Calculated properties

Zn5Mg (space group Cmmm)
functional: DFT (r2SCAN)
mean Bader charge (Mg): 1.58 e
mean Bader charge (Zn): -0.32 e

PdSi on top of Si(110), with Au segregation
functional: DFT (r2SCAN)
interface energy: 0.89 J/m²

titanium cobalt antimonide (space group P4/nmm)
functional: SevenNet-l3i5 (machine-learned potential)
lowest optical phonon at the zone centre (negative if imaginary): 68.26 cm⁻¹

Ag3NiCu2Sn2 (space group Amm2)
functional: DFT-PBEsol
lowest optical phonon at the zone centre (negative if imaginary): 57.63 cm⁻¹

Ba5Re3O15Cl (space group P63cm), K on Ba's site, site 6c at 0.26 0 0.24
functional: r2SCAN with HSE06 band edges
zero phonon line (electron capture at charge 0): 3.01 eV

Zn2La3Si3 (space group Cmcm)
functional: DFT (r2SCAN)
unscreened plasma energy of free electrons: 2.41 eV
least unscreened plasma energy over polarisations: 1.91 eV
lowest plasmon: 13.48 eV
sunlight absorbed by an opaque piece: 49 %
daylight through a 10 nm film: 29 %
width of hyperbolic range: 0.00 eV

C16H6O8Pb2 (space group C2/m), F substitutional on O (F(O)), Wyckoff 8j, x = 0.2, y = 0.19, z = 0.79, at equilibrium with the decomposition phases
functional: r2SCAN+rVV10 with HSE06 band edges
formation energy with Fermi level at valence band top (charge +1): 0.16 eV
formation energy with Fermi level at valence band top (charge 0): 2.45 eV
formation energy with Fermi level at valence band top (charge -1): 4.83 eV

NiSbP (space group Cc)
functional: DFT (r2SCAN)
bulk modulus: 81 GPa

delafossite CoPdO2 (space group R-3m), Pd 3d core level, reference: palladium, in space group 225
functional: DFT (r2SCAN)
binding energy from the Fermi level: 335.95 eV
binding energy shift: 0.87 eV
initial state part of the shift: 0.61 eV
screening part of the shift: 0.26 eV

tricalcium divanadate (space group P21/c)
functional: hybrid DFT (HSE06)
volume: 18 Å³/atom

orthorhombic perovskite SrRuO3(100)/cubic FeCo(110)
functional: r2SCAN+rVV10
work of separation: 2.57 J/m²
shortest distance across: 1.92 Å
contact potential: -0.12 eV

Co2NbTi (space group P4/mmm)
functional: DFT (r2SCAN)
plasma frequency: 4.08 eV
rms Fermi velocity: 3.65 ×10⁵ m/s
resistivity times mean free path: 13.0 ×10⁻¹⁶ Ω m²
lowest plasma frequency: 4.02 eV
highest plasma frequency: 4.11 eV
resistivity times mean free path along best axis: 12.6 ×10⁻¹⁶ Ω m²

AuZr3C2 (space group P63/mmc)
functional: DFT (r2SCAN)
resistivity times mean free path along worst axis: 30.5 ×10⁻¹⁶ Ω m²
spin polarisation of current: 8 %

Al5C3N (space group P63/mmc)
functional: DFT (r2SCAN)
rms displacement along one axis at 298 K (Al): 0.065 Å
rms displacement along one axis at 298 K (C): 0.063 Å
rms displacement along one axis at 298 K (N): 0.059 Å

orthorhombic V2B3(010)/rock-salt MgO(100)
functional: r2SCAN+rVV10
remark: this method failed a lab check: work of separation
work of separation: 2.87 J/m²

AlInS3 (space group R3m)
functional: PET-OMat-S+D3(BJ) (machine-learned potential)
remark: without LO-TO splitting
highest zone-center phonon frequency: 497 cm-1

Zn7Ru (space group Fm-3m)
functional: LDA (VWN)
theoretical band gap: 0.0 eV

AlPtNb2 (space group P4/mmm)
functional: DFT (r2SCAN)
permittivity at 633 nm (ε1): -5.6
permittivity at 633 nm (ε2): 21

KAs (space group P212121)
functional: r2SCAN+rVV10
elastic constant (C44): 6.9 GPa
elastic constant (C55): 15.3 GPa
elastic constant (C66): 5.1 GPa

CuAl5S8 (space group F-43m)
functional: DFT (r2SCAN)
volume: 18 Å³/atom

SrPdAs (space group P-6m2)
functional: DFT (r2SCAN)
resistivity times mean free path along worst axis: 575 ×10⁻¹⁶ Ω m²

Cs2TlSn2Br7 (space group I4/mmm)
functional: r2SCAN+rVV10
mean electron effective mass: 0.27 m_e

TiCuBiO4 (space group Pca21)
functional: r2SCAN+rVV10
net magnetic moment: 0.0 μB/atom

Sn2PdLa2 (space group C2/m)
functional: DFT (r2SCAN)
volume: 29 Å³/atom